Calculated properties

gadolinium molybdate [P-42_1m, #113] was studied in r2SCAN meta-GGA, where its spacing between the uppermost valence band and the next one of like spin equals 0.00 eV.
Within r2SCAN+U, NaPbMnO4 [Imma] is found to have an EFG tensor eigenvalue Vzz for Na of 0.56 ×10²¹ V/m², an EFG asymmetry parameter η at the Na site of 0.46, a Na quadrupolar coupling constant CQ (absolute value) of 1.40 MHz, a frequency of the uppermost Na NQR line of 0.727 MHz, an EFG tensor eigenvalue Vzz for Pb of 27.4 ×10²¹ V/m² and an EFG asymmetry parameter η at the Pb site of 0.96.
Within r2SCAN shifted to the HSE06 gap+SOC, Te2Se [R3m, #160] is found to have a refractive index n (λ → ∞) of 5.20, a high-frequency relative permittivity of 27.0, a n at 589 nm of 5.87, a Δn (long-wavelength limit) of 0.641, a birefringence (λ = 589 nm) of 1.376 and a lowest photon energy with direct absorption coefficient α_dir ≥ 1 μm⁻¹ of 0.70 eV.
Within r2SCAN+rVV10, the (210) face of Cd3BeTe4 [P-43m, #215] (outermost layer half a plane of Cd, subsurface Te, Cd (out of CdBe) and Te, from the bulk band edges) is found to have a surface ionisation energy of 5.1 eV.
amorphous lanthanum hafnium aluminum oxide (La0.47Hf0.3Al0.23O1.65) was studied in r2SCAN+rVV10 (remark: a learned potential made the glass), where its specific mass equals 6.65 g/cc.
Within r2SCAN meta-GGA, MgAl6O10 [Cm, #8] (remark: signs depend on the cell's orientation) is found to have a d31 of 0.0 pC/N, a d32 of 0.0 pC/N, a d33 of -0.2 pC/N and a d35 of -0.2 pC/N.
K3SmNb2O8 [P-3m1, #164] was studied in HSE06 hybrid DFT (remark: 4f levels left out), where its calculated min. direct gap equals 5.94 eV.
Within r2SCAN meta-GGA, V5MnRu4 [P4/mmm, #123] (remark: metallic, and in good metals electrons carry most of the heat) is found to have a K/G of 1.92, a longitudinal wave velocity of 6.11 km s⁻¹, a sound velocity vT (shear mode) of 3.39 km s⁻¹, an average elastic wave velocity vm of 3.78 km s⁻¹, a Debye temperature (ΘD) of 474 K and a κL,min of 1.3 W/(m·K).
Within r2SCAN+SOC, CaIn2P2 [P6_3/mmc, #194] is found to have a spin-orbit-induced spin splitting in the valence band of 0.00 meV, a valence-band linear Rashba/Dresselhaus spin-splitting coefficient of 0.00 eV Å, a SOC-induced conduction-band spin splitting of 0.00 meV and a linear spin-splitting coefficient of the conduction band of 0.00 eV Å.
Within r2SCAN and r2SCAN+rVV10, ZnBeTe2 [Pna2_1, #33] (remark: signs depend on the cell's orientation) is found to have an electronic contribution to the Pockels coefficient r33 of 2.50 pm/V, an electronic contribution to the Pockels coefficient r23 of -0.86 pm/V, an electronic contribution to the Pockels coefficient r42 of -0.85 pm/V, an electronic contribution to the Pockels coefficient r51 of -0.78 pm/V and an electronic contribution to the Pockels coefficient r13 of -0.80 pm/V.
Sn(Si) (site 3 of 3) in Y2Ir3PtSi4 [C222, #21] (1-in-12 replacement) was studied in DFT (PBEsol), where its ΔE_sub equals 1.6 eV.
Li2InGaSe4 [I-4, #82] was studied in PET-OMat-S (machine-learned potential), where its lowest Γ-point phonon frequency excluding acoustic modes (imaginary reported as negative) equals 67.09 1/cm.
Cr2RhPt9 [P4/mmm, #123] was studied in r2SCAN+SOC, where its Cr orbital magnetic moment (spin quantization axis along c) equals 0.099 μ_B and its μ_orb of Cr (spins ∥ a) equals 0.107 μ_B.
SrHgI2 [R-3m, #166] was studied in r2SCAN+rVV10, where its E_hull equals 122 meV/atom, its atomization energy per atom equals 2.73 eV atom⁻¹, its volumetric mass density equals 5.02 g/cc and its ΔHf (incl. SOC) equals -1.300 eV atom⁻¹.
Nb6Cr [C2/m, #12] (+2% (010) biaxial strain) was studied in GFN1-xTB (tight binding), where its E(ε) − E(0) equals 6.269 meV/atom and its average in-plane normal stress (+ tensile, − compressive) equals 2.514 GPa.
Cl on S's site in Ca2P2S6 [P21/c] (site 4e at 0.08 0.19 0.93) was studied in DD-RSH-CAM, where its charge-state transition level (-/+) referenced to the VBM equals 2.51 eV and its charge-state transition level (-/+) under the CBM equals 2.42 eV.
Ba3Mg3In2Ga [P-62m, #189] was studied in mBEEF, where its volume per atom equals 33 Å³/atom.
LaY2PdPt2Sn3 [Amm2] was studied in r2SCAN meta-GGA, where its density of states at the Fermi level equals 0.31 per eV per atom.
Within r2SCAN meta-GGA, C15 HfW2 [Fd-3m, #227] is found to have a volumetric mass density of 16.62 g/cc and a decomposition energy (negative if stable) of -166 meV/atom. In the lab, it shows a density of 16.8 g/cm³ (approximate).
carbon dioxide phase III (at a pressure of 0.5 GPa) was studied in HSE06+BSE, where its Eb (lowest direct exciton) equals 4.783 eV and its index of refraction at 589 nm (excitons included) equals 1.516. Measurements on CO2 (cubic) at ambient pressure find a refractive index of 1.4 (at 589 nm, solid CO2).
Neutral V(Ag) in YAg4Al8 [C2/m, #12] (26-atom host supercell) was studied in r2SCAN meta-GGA, where its electronic density of states near the Fermi level (within about 0.4 eV) equals 0.288 states/eV per atom.
Within r2SCAN+rVV10, In2Bi [Immm, #71] is found to have a Bi quadrupolar coupling constant CQ (absolute value) of 252 MHz and a frequency of the uppermost Bi NQR line of 39.0 MHz.
Within DFT-LDA, AuIn3P2Te2 [P-4m2] is found to have a lowest Γ-point phonon frequency excluding acoustic modes (imaginary reported as negative) of 19.05 1/cm.
Cu3Se2 [P-42_1m, #113] was studied in r2SCAN meta-GGA, where its nearest-neighbour Cu–Se distance equals 2.42 angstrom.
triclinic hilgardite (Ca2B5O9Cl·H2O) [P1, #1] was studied in r2SCAN meta-GGA, where its calculated Eg equals 5.8 eV.
Neutral V(O) in La2Cu2O5 [Pbam, #55] (Wyckoff position 4g (0.21, 0.4, 0), O-rich limit) was studied in r2SCAN meta-GGA, where its defect formation energy equals 2.9 eV.
KNaZnTe2 [I-4m2, #119] was studied in vdW-DF3-opt1, where its volume per atom equals 30 Å³/atom.
axinite-(Fe) (Ca2FeAl2HSi4BO16) was studied in r2SCAN+U, where its EFG tensor eigenvalue Vzz for Fe equals 16.8 ×10²¹ V/m², its EFG asymmetry parameter η at the Fe site equals 0.31, its EFG tensor eigenvalue Vzz for H equals 3.71 ×10²¹ V/m², its EFG asymmetry parameter η at the H site equals 0.01, its H quadrupolar coupling constant CQ (absolute value) equals 0.256 MHz and its frequency of the uppermost H NQR line equals 0.193 MHz.
Cd3MgSTe3 [P3m1] was studied in DFT (PBEsol), where its formation energy per atom equals -0.5 eV atom⁻¹.
Within r2SCAN meta-GGA, PbFCl-type calcium hydride chloride [P4/nmm, #129] (for T = 300 K) is found to have a 50% quantile of the κL-weighted phonon frequency distribution for a 100 nm grain size of 129 1/cm and a 90% quantile of the κL-weighted phonon frequency distribution for a 100 nm grain size of 188 1/cm.
Cu2GaAlTe4 [I-4, #82] was studied in r2SCAN+rVV10, where its volume per atom equals 27 Å³/atom.
LaGaSn [Cc, #9] was studied in r2SCAN meta-GGA, where its volume per atom equals 27 Å³/atom.